According to r²SCAN, Mg2O7Ta2 [P-1] has a bulk over shear modulus of 2.22, a longitudinal sound speed of 5.54 km/s, a transverse sound speed of 2.94 km/s, a mean sound speed of 3.28 km/s, a Debye temperature of 420 K and a minimum lattice thermal conductivity of 1.2 W/(m K).